DFT-r2SCAN run on DyCr6Ge6 [Amm2], (011) facet, terminated by 2 Ge, with 2 Cr beneath finished: WF = 4.63 eV
DFT-r2SCAN run on Ba2Ir2InSn3 [Cm], (001) surface, ending in Sn over BaIr finished: WF = 3.77 eV